DFT results

DFT (PBEsol) run on CaCrIrGe2 in I-4m2 finished: volume of the conventional unit cell = 175.6 Å³, number of formula units Z = 2, volume per atom = 17.56 Å³
PBEsol+D3(BJ) run on MgHgZn2O4 in P3m1 finished: volume of the conventional unit cell (8 atoms) = 101.8 Å³
r2SCAN meta-GGA run on MnCrNbTe4 in Cm finished: volume of the conventional unit cell (Z = 2) = 356.3 Å³
DFT-LDA run on NaAuC2 in P4/mmm finished: volume of the conventional unit cell (Z = 1) = 66.59 Å³, volume per atom = 16.65 Å³
HSE06 hybrid DFT run on CaZnTeO5 in C2/c finished: volume of the conventional unit cell = 420.1 Å³, number of atoms in the cell = 32
r2SCAN meta-GGA run on LaPd5Al2 in I4/mmm finished: volume of the conventional unit cell = 264.2 Å³, number of atoms in the cell = 16
DFT (PBE) run on Cs4WSeO6 in P3 finished: volume of the conventional unit cell (12 atoms) = 344.0 Å³, volume per atom = 28.67 Å³
r2SCAN meta-GGA run on KB5C in P4mm finished: volume of the conventional unit cell (7 atoms) = 70.00 Å³
DFT-LDA run on CdO in P4/nmm finished: volume of the conventional unit cell = 50.19 Å³, number of atoms in the cell = 4
PBE+U run on Ba2Fe7Cd3O14 in C2/m finished: volume of the conventional unit cell = 738.9 Å³, number of formula units Z = 2
AFQMC run on ZnSe finished: volume of the conventional unit cell (Z = 4) = 181.5 Å³
r2SCAN meta-GGA run on LiLaH2O in Pnma finished: volume of the conventional unit cell = 210.2 Å³, number of atoms in the cell = 20
DFT (PBEsol) run on ScHf4Fe5 in P4/mmm finished: volume of the conventional unit cell = 147.3 Å³, number of formula units Z = 1
r2SCAN meta-GGA run on L21 Ir2MnGa finished: volume of the conventional unit cell = 221.8 Å³, number of atoms in the cell = 16
DFT (PBEsol) run on Ta2TiB6 in P6/mmm finished: volume of the conventional unit cell = 79.29 Å³, number of formula units Z = 1
r²SCAN+rVV10 run on RbNb3O2N4 in C2/m finished: volume of the conventional unit cell = 608.8 Å³, number of formula units Z = 4, volume per atom = 15.22 Å³